Calculated properties

Formula	Space group	System	Theory	Remark	Result
CsYbI3	Pnma	-	r2SCAN+rVV10	-	electron mass (along b) 0.45 m_e; electron mass (along c) 0.82 m_e; electron mass (along a) 0.84 m_e
AgPt/a-SiO2 interface	-	-	r2SCAN with HSE06 band edges	a learned potential made the glass; doubtful	hole barrier 5.159 eV
orthorhombic antimony selenide (100) covered by cubic palladium (100)	-	-	r2SCAN+rVV10	this method failed a lab check: work of separation	work of separation 2.28 J/m²
Au8Ag3Ga2	Cmmm	Ga_Au^{0} center (9-fold site), 26-atom cell, from the pure elements	r2SCAN	-	formation energy 0.2 eV